Q: What does PBE give for cubic stannous fluoride (space group #225)?
A: The volume of the conventional unit cell is 204.6 Å³ and the number of atoms in the cell is 12.

Task: estimate the MACE-MPA-0 (machine-learned potential) result for Ba2RuTaO6 (space group P4/mmm).
Answer: volume of the conventional unit cell (Z = 1) 140.2 Å³

Task: estimate the r2SCAN result for cubic InScFr<sub>2</sub>Cl<sub>6</sub> (space group #225).
Answer: volume of the conventional unit cell 1346 Å³ and number of atoms in the cell 40

Q: What does vdW-DF-cx give for SrSn2Sb2 (space group C2/m)?
A: The volume of the conventional unit cell is 318.4 Å³, the number of formula units Z is 2 and the volume per atom is 31.84 Å³.

Task: estimate the optPBE-vdW result for rhombohedral niobium ditelluride (space group #160).
Answer: volume of the conventional unit cell (hexagonal axes) 253.4 Å³ and number of atoms in the cell 9

Task: estimate the r2SCAN result for BaEr2NiO5 (space group Immm, no. 71).
Answer: volume of the conventional unit cell (18 atoms) 242.6 Å³ and volume per atom 13.48 Å³

Task: estimate the r2SCAN result for monoclinic U<sub>4</sub>C<sub>3</sub>As<sub>2</sub> (space group #12).
Answer: volume of the conventional unit cell 336.1 Å³, number of formula units Z 2 and volume per atom 18.67 Å³

Q: What does HSE06 give for triclinic SnGa<sub>16</sub>Cd<sub>15</sub>O<sub>16</sub>N<sub>16</sub> (space group #1)?
A: The volume of the conventional unit cell is 861.4 Å³ and the number of formula units Z is 1.